Computed values

C4GeSi4Sn (P3m1) by DFT-PBEsol => cell volume V 131.3 Å³, number of formula units Z 1
AgCu4 (C2/m) by DFT-PBEsol => unit cell volume (10 atoms) 124.8 Å³
Ti3ZrO8 (P-42m) by SevenNet-l3i5 (machine-learned potential) => unit cell volume (12 atoms) 125.5 Å³, volume per atom 10.46 Å³
Ba3Ni17Ga10 (P-3m1) by DFT-r2SCAN => unit cell volume (30 atoms) 455.7 Å³
MgMoS4 (magnesium molybdenum sulfide) (P2/c) by DFT-PBEsol => cell volume V (12 atoms) 238.2 Å³
N2OTi6 (P-31m) by DFT-r2SCAN => unit-cell volume (Z = 1) 110.3 Å³, volume per atom 12.25 Å³
GaGeInTe3 (I4mm) by r²SCAN+SOC => unit cell volume (Z = 2) 338.8 Å³, volume per atom 28.23 Å³
Mo-Ir-Cu compound MoIr2Cu (I4/mmm) by DFT-r2SCAN => unit cell volume (Z = 2) 111.3 Å³, volume per atom 13.91 Å³
BeGeN2 (C222) by DFT-r2SCAN => cell volume V (24 atoms) 220.8 Å³, volume per atom 9.200 Å³
Ti-Pd-Zn compound Ti2PdZn3 (Fmmm) by DFT-r2SCAN => unit cell volume 712.3 Å³, number of formula units Z 8, volume per atom 14.84 Å³
CsNbSe3 (cesium niobium selenide) (Pm-3m) by vdW-DF-cx => volume of the conventional unit cell (Z = 1) 136.0 Å³
As2LiO6Ru (R3) by SevenNet-l3i5 (machine-learned potential) (remark: not the ground state; doubtful) => unit cell volume (hexagonal axes) 440.7 Å³, number of formula units Z 3, volume per atom 14.69 Å³
C12H8AgN5O3 (C2) by r²SCAN+rVV10 => unit cell volume (Z = 2) 610.2 Å³
barium iridate (Pm-3m) by revPBE => volume of the conventional unit cell 68.25 Å³, number of formula units Z 1
B1 yttrium mononitride by PBE+D3 => cell volume 115.4 Å³, number of formula units Z 4
Nb-Ir-Rh compound Nb2IrRh (P4/mmm) by DFT-PBEsol => unit-cell volume 61.81 Å³, number of atoms in the cell 4, volume per atom 15.45 Å³
BiSeCl (Pnma) by PET-OMat-S (machine-learned potential) => cell volume (12 atoms) 413.5 Å³
Ca3Ga2P4 (Pnnm) by DFT-r2SCAN => conventional cell volume (18 atoms) 397.1 Å³
In3N2P (Imm2) by DFT-PBEsol => unit-cell volume (12 atoms) 219.4 Å³
rock-salt cesium hydride by DFT-PBEsol => unit-cell volume (8 atoms) 245.2 Å³
Hg3ZnSTeSe2 (Amm2) by B1WC => conventional cell volume 438.2 Å³, number of formula units Z 2
Nb3Te4 (niobium telluride) (P63/m) by r²SCAN+SOC => unit cell volume 370.8 Å³, number of atoms in the cell 14
MnGe (P213) by DFT (LDA) => unit cell volume 96.82 Å³, number of atoms in the cell 8
La2Cu2Sn (Cmmm) by DFT-r2SCAN => volume of the conventional unit cell (Z = 2) 242.7 Å³